Computed values

Mo3RuBe8 (P3m1, no. 156) / DFT (r2SCAN) / 450 nm reflectance: 61 % / 550 nm reflectance: 56 % / 633 nm reflectance: 58 % / 650 nm reflectance: 59 %
Zr2Ti5NbCo2 (P4/mbm, no. 127) / DFT (r2SCAN) / 450 nm reflectance: 55 % / 550 nm reflectance: 58 % / 633 nm reflectance: 61 % / 650 nm reflectance: 61 %
La5Y3As8 (R-3m, no. 166) / r2SCAN+rVV10 / 450 nm reflectance: 34 % / 550 nm reflectance: 33 % / 633 nm reflectance: 35 % / 650 nm reflectance: 35 %
TaPtCu (P-6m2, no. 187) / DFT (r2SCAN) / 450 nm reflectance: 54 % / 550 nm reflectance: 52 % / 633 nm reflectance: 48 % / 650 nm reflectance: 48 %